First-principles data

formula	space group	system	method	result
Pb₂CdI₆	P-31m, trigonal	under biaxial strain of -1.5% in the (0001) plane	rVV10	theoretical smallest direct gap 2.330 eV
W₅Os₄C₄	P6₃/mmc, hexagonal	non-spin-polarized	r²SCAN	density 18.39 g/cm³; cohesive energy 7.96 eV/atom; states at Fermi level 0.32 per eV per atom
KYO₂	R-3m, rhombohedral	T = 600 K	r²SCAN	lattice thermal conductivity 4.1 W/(m K); isotopically pure lattice thermal conductivity 4.1 W/(m K); lattice thermal conductivity in 100 nm grains 3.4 W/(m K); lattice thermal diffusivity 1.7 mm²/s; isochoric heat capacity 2.48 MJ/(m³ K); heat capacity weighted anharmonic linewidth percent of frequency 4.1
Mg₃InGa₄	Pmma, orthorhombic	-	r²SCAN	mean Bader basin volume (Mg) 7.0 Å³; mean Bader basin volume (In) 24.9 Å³; mean Bader basin volume (Ga) 27.4 Å³
Mg₂HgZnS₄	I-42m, tetragonal	-	r2SCAN with the gap of HSE06, with independent particles	film's extinction coefficient k at 365 nm 0.21; film's refractive index n at 365 nm 2.65
LiAgNiF4	Imma	-	r2SCAN+U	formation energy -2.18 eV per atom
Rb₂Bi₂US₆	C2/m, monoclinic	-	r2SCAN+rVV10 shifted to the HSE06 gap	theoretical onset above band gap 0.52 eV; onset of direct absorption at 10 per μm 4.51 eV; direct absorption at 589 nm 0.00 per μm; efficiency of an ideal solar cell 0.5 μm thick by direct absorption 2.7 %
CrNi₇	Fm-3m, cubic	-	r²SCAN	mean Bader basin volume (Cr) 9.6 Å³; mean Bader basin volume (Ni) 11.0 Å³
PtSeTe	C2/m	+2.25% shear strain between [010] and [001]	vdW-DF3-opt1	theoretical band gap 0.00 eV
Na₂Au₂ThTe₄	C2/m, monoclinic	-	r2SCAN+rVV10	electron density of states mass 0.50 m_e; effective density of conduction states at 300 K 8.7e+18 per cm³; distance to the next conduction band 0.47 eV; hole mass 0.33 m_e; hole density of states mass 0.68 m_e; effective density of valence states at 300 K 1.4e+19 per cm³
ScAgInSn	Pmmm, orthorhombic	-	r²SCAN	formation energy -0.37 eV per atom
sillimanite (Al2SiO5)	Pnma	at 600 K	r²SCAN	cubic forces at classical thermal displacements percent of harmonic 17; four phonon percent of heat carrying phonons scattering 13; tunnelling percent of conductivity 14
CeFe₃B₂	Cmmm, orthorhombic	-	r²SCAN	interband ε2 (3 eV) 14; interband ε2 (5 eV) 9.1
SrCoRuO₆	P312, trigonal	-	r2SCAN+U and HSE06	electronic permittivity 7.53; ionic permittivity 6.46; refractive index 2.74; birefringence 1.085; reflectance below the gap 0.217; electronic polarisability 18.9 Å³ per formula unit
Ag₂Al₂SnS₆	C2/m, monoclinic	-	r²SCAN	elastic constant (C46) 3.5 GPa
SrGe₂O₅	P-1, triclinic	T = 600 K	r²SCAN	lattice thermal conductivity (a) 2.5 W/(m K); lattice thermal conductivity (b) 2.7 W/(m K); lattice thermal conductivity (c) 3.0 W/(m K)